orthorhombic BiClMnS$_2$ (#62), neutral S-on-Bi antisite defect, 40 atoms/cell; sX-LDA (remark: not the ground state; doubtful: the cells may be in different spin or electronic states, so their differences needn't come from the stated change); calculated max. energy gap near E$_F$ 1.231 eV; calculated energy of the lowest unoccupied state relative to the highest occupied state 0.112 eV; total spin magnetic moment of the cell 39 Bohr magnetons
tetragonal AuCoSn$_4$ (#123); GGA-PBEsol; min. optical phonon freq. at Γ (imag. as negative) 61.43 cm^-1
Ni$_3$Si$_{0.75}$Sn$_{0.25}$ (#221), randomly substituted solid solution; r²SCAN; heat of formation -0.34 eV/atom
tetragonal Co$_2$GaLa$_2$ (#127); r²SCAN; distance between nearest cobalt atoms 2.21 Å; d$_{NN}$(Co–Ga) 2.88 Å; d$_{NN}$(La–Co) 2.97 Å
TiSi (110) on a WSe$_2$ (0001) substrate; r2SCAN+rVV10; shortest nearest-neighbour distance across the interface 2.68 Å; interface dipole Δ -0.0885 eV
Zr3S3Se2Te (Cm), +1.5% biaxial strain in the (001) plane, other dimensions held; r2SCAN+D3(BJ); strain energy 4.947 meV atom⁻¹; average of the two in-plane principal stresses (tension taken as positive) 2.017 GPa
cubic GeMg$_6$O$_8$ (#225); HSE06; heat of formation -2.61 eV/atom
hexagonal GaMnPt (#194), (10$\bar{1}$1) surface plane, terminated by Mn over Ga; r²SCAN; workfunction 4.16 eV